Na$_2$LiTlCl$_6$ [R3, rhombohedral], neutral Cl vacancy (VCl) (site 1 of 2), 40-atom supercell, elemental reference states | DFT (PBEsol) | formation energy 1.78 eV
La$_2$PdScO$_6$ [C2/m, monoclinic] | DFT (r2SCAN) | elastic tensor component C$_{11}$ 224 GPa | elastic tensor component C$_{12}$ 108 GPa | elastic tensor component C$_{13}$ 133 GPa | elastic tensor component C$_{22}$ 253 GPa | elastic tensor component C$_{23}$ 116 GPa | elastic tensor component C$_{33}$ 236 GPa
CaAgCl$_4$ [I4$_1$md, tetragonal] | hybrid DFT (HSE06) | calculated VBM–CBM gap 1.33 eV
LuZrN$_2$ [R$\bar{3}$m, rhombohedral] | r2SCAN+D3(BJ)+SOC | mean density of states in a window of roughly ±0.2 eV centred on E$_F$ 0.230 states/eV per atom | avg. Fermi velocity v$_F$ 8.435 10⁵ m/s
ReSeS [P$\bar{1}$, triclinic] | r2SCAN+rVV10 | crystallographic density D$_x$ 8.34 g/cm^3 | energy relative to the most stable decomposition products -2 meV atom⁻¹ | atomisation energy per atom 5.16 eV atom⁻¹
Bi$_3$SbO$_7$ [P$\bar{1}$, triclinic], Sb self-interstitial (Sb$_{i}$) | DD-RSH-CAM | transition level (3+/1+) above E$_v$ 3.03 eV | transition level (3+/1+) below E$_c$ 1.15 eV
La$_3$Co$_2$In$_3$ [C2/m, monoclinic] | DFT (r2SCAN) | first-neighbor distance r(La–Co) 2.56 Å | first-neighbor distance r(Co–In) 2.63 Å | closest In–In contact distance 3.34 Å | first-neighbor distance r(La–In) 3.34 Å
BaPbF6 [R-3], Al on Pb's site | r2SCAN with HSE06 band edges (remark: further charges may be stable) | acceptor level (0/1-) above E$_v$ 3.10 eV | acceptor level (0/1-) below E$_c$ 2.26 eV
Y$_5$PdZn$_4$ [P4/mmm, tetragonal] | DFT (r2SCAN) (remark: metallic, and in good metals electrons carry most of the heat) | ratio of bulk to shear moduli (K/G) 1.91 | v$_l$ 4.45 km s⁻¹ | shear sound velocity 2.47 km s⁻¹ | average speed of sound 2.75 km s⁻¹ | Debye temperature θ$_D$ 291 K | minimum lattice thermal conductivity 0.66 W m-1 K-1
CsRbBr$_2$ [P4/mmm, tetragonal] | r2SCAN+rVV10 | first-neighbor distance r(Cs–Br) 3.53 Å | first-neighbor distance r(Rb–Br) 3.53 Å
Ba2PdAu [P4/mmm] | DFT (r2SCAN) | Bader volume averaged over Ba sites 26.8 Å³ | Bader volume averaged over Pd sites 32.3 Å³ | Bader volume averaged over Au sites 34.9 Å³
SeOH$_2$ [Pca2$_1$, orthorhombic], 3 GPa | HSE06+D3 | calculated VBM–CBM gap 3.20 eV
Fe$_2$Ir$_4$Pt$_3$ [C2/m, monoclinic] | DFT (PBEsol) (remark: not the ground state) | cell volume per atom 13.8 A^3/atom
Ag4TeS4 [I4/m] | DFT (r2SCAN) | Bader volume averaged over Ag sites 22.2 Å³ | Bader volume averaged over Te sites 28.3 Å³ | Bader volume averaged over S sites 24.2 Å³
Mn2CuAl3 [Cmmm] | DFT (r2SCAN) | manganese electric field gradient (V$_{zz}$) 2.73 ×10²¹ V/m² | asymmetry parameter of the electric field gradient at Mn 0.42 | absolute value of the nuclear quadrupole coupling constant of manganese 21.8 MHz | highest-frequency Mn NQR line 6.33 MHz | copper electric field gradient (V$_{zz}$) 3.09 ×10²¹ V/m² | asymmetry parameter of the electric field gradient at Cu 0.51
Co$_7$Ge$_2$ [Cmcm, orthorhombic], (001) facet | DFT (r2SCAN) | γ$_{surf}$ 0.90 J m⁻²
YIrO$_5$ [C2/c, monoclinic] | DFT (r2SCAN) | yttrium electric field gradient (V$_{zz}$) 8.64 ×10²¹ V/m² | asymmetry parameter of the electric field gradient at Y 0.44
interface between YSi$_3$ and a-HfO$_2$ | r2SCAN with HSE06 band edges (remark: a learned potential made the glass; doubtful) | Schottky barrier to the valence band 4.337 eV
PdAu$_7$ [I4/mmm, tetragonal], (112) facet | DFT (r2SCAN) | γ$_{surf}$ 1.08 J m⁻²
Y$_2$FeCrO$_6$ [P2$_1$/c, monoclinic], (010) facet | DFT (r2SCAN) | γ$_{surf}$ 1.60 J m⁻²
Hf6PtC4 [C2/m] | r2SCAN+rVV10 | crystallographic density D$_x$ 13.26 g/cm^3 | energy relative to the most stable decomposition products 324 meV atom⁻¹ | atomisation energy per atom 7.77 eV atom⁻¹ | density of states at the Fermi energy 0.35 per eV per atom
Sc$_2$S$_3$ [Fddd, orthorhombic], Cd at the Sc position (CdSc) | the study of a defect (r2SCAN, along one configuration coordinate) | defect emission linewidth (FWHM) at T = 300 K 0.33 eV | Huang-Rhys factor of the defect 9.9
Sc$_3$SbS$_3$ [I4$_1$32, cubic] | DFT (r2SCAN) | shear modulus μ 40 GPa | Young's modulus E 99 GPa
Yb$_2$Cu$_2$In [P4/mbm, tetragonal] | DFT (r2SCAN) (remark: metallic, and in good metals electrons carry most of the heat) | ratio of bulk to shear moduli (K/G) 2.39 | v$_l$ 3.19 km s⁻¹ | shear sound velocity 1.66 km s⁻¹ | average speed of sound 1.85 km s⁻¹ | Debye temperature θ$_D$ 200 K | minimum lattice thermal conductivity 0.48 W m-1 K-1